Computed values

[r²SCAN] titanium oxide (Ti₆O) in Cmmm, (010) face, 12.2 Å slab: surface energy = 2.72 J/m2
[r2SCAN+rVV10] Tl-Bi compound TlBi₂ in P6/mmm, (0001) face, outermost layer a half layer of Tl, subsurface 2 Bi: surface energy = 0.48 J/m2
[r2SCAN+rVV10] Mo3Se4 in R-3, (2-1-13) surface: surface energy = 0.60 J/m2
[r²SCAN] Y-Au compound YAu₃ in Pmmn, (001) face, 5.1 Å slab: surface energy = 0.87 J/m2
[r²SCAN] TlLaW2O8 in I-4, (123) surface (remark: perhaps lowered by a distortion): surface energy = 0.46 J/m2
[r²SCAN] Ca-Pt-Al compound CaPtAl in Pnma, (201) face: surface energy = 1.08 J/m2
[r²SCAN] LaMg8 in I4/mmm, (301) surface: surface energy = 0.73 J/m2
[r²SCAN] hafnium tin oxide (HfSn₂O₆) in Pmmm, (001) face: surface energy = 1.35 J/m2
[r2SCAN+rVV10] tantalum iron tin telluride (Ta₂Fe₂SnTe) in P-4m2, (112) face, nonmagnetic calculation: surface energy = 2.45 J/m2
[r2SCAN+D4] C₂H₆B₂F₂(1-20) slab in P-1: surface energy = 0.08 J/m2
[HSE06] hafnium germanide (Hf₃Ge₂) in P4/mbm, (101) face, 6.5 Å slab (remark: doubtful: it includes the strain energy of another functional's geometry): surface energy = 2.32 J/m2
[r²SCAN] silver tantalum tungsten sulfide (AgTaW₃S₈) in P6₃/mmc, (0001) face: surface energy = 0.24 J/m2
[r²SCAN] trigonal dichromium trisulfide(10-10) slab, outermost layer Cr₃S₄, subsurface Cr₂S₄: surface energy = 1.28 J/m2
[r²SCAN] Zn₂ScTi₂TaO₁₀(010) slab in Pbcm: surface energy = 0.91 J/m2
[r2SCAN+rVV10] half-Heusler TiPdSn(100) slab: surface energy = 1.93 J/m2
[HSE06] Ti-W compound Ti₂W in I4/mmm, (110) face, 9.0 Å slab (remark: doubtful: it includes the strain energy of another functional's geometry): surface energy = 2.24 J/m2
[r²SCAN] Pt-Zn-Bi compound PtZnBi in F-43m, (111) face: surface energy = 0.65 J/m2
[GGA-PBEsol] Zr-Ta-Co compound ZrTaCo₂ in P2₁/m, (100) face, nonmagnetic calculation: surface energy = 2.24 J/m2
[r2SCAN+rVV10] copper tantalum fluoride (CuTaF₆) in R-3, (11-26) face: surface energy = 0.30 J/m2
[r²SCAN] Sr2PrSbO6 in Fm-3m, (210) surface (remark: perhaps lowered by a distortion): surface energy = 1.07 J/m2
[r²SCAN] Pd-Pt compound PdPt₇ in Fm-3m, (110) face: surface energy = 1.91 J/m2
[r²SCAN] CsRbHfMoN₄(201) slab in P2₁3: surface energy = 1.44 J/m2
[r²SCAN] MgZn₄Se₄Te(010) slab in Imm2, 4.1 Å slab: surface energy = 0.34 J/m2
[r²SCAN] Hf₃Sb₂O₉(001) slab in C2: surface energy = 0.07 J/m2
[r²SCAN] Sc-Pt-Al compound Sc₄Pt₃Al₁₆ in P4/mmm, (113) face: surface energy = 1.41 J/m2
[r²SCAN] Ba5Mg2 in Ibam, (110) surface, ending in half a plane of Ba over Mg: surface energy = 0.40 J/m2
[r²SCAN] bismuth indium sulfide (Bi₃InS₆) in P2₁/m, (30-1) face (remark: may be polar): surface energy = 0.26 J/m2
[r2SCAN+rVV10] thallium gallium selenide(010) slab in Cc: surface energy = 0.53 J/m2
[r²SCAN] W-Be compound WBe₂ in P6₃/mmc, (0001) face: surface energy = 3.22 J/m2
[r²SCAN] GaVO4 in Cmcm, (010) surface: surface energy = 0.61 J/m2
[r2SCAN+SOC] hafnium copper arsenide (Hf₆CuAs₂) in P-62m, (10-10) face, 19.0 Å slab (remark: doubtful: it includes the strain energy of another functional's geometry): surface energy = 1.82 J/m2
[r²SCAN] strontium bismuth iridium oxide (Sr₂BiIrO₆) in P2₁/c, (111) face, outermost layer O, subsurface O and 2 O: surface energy = 0.71 J/m2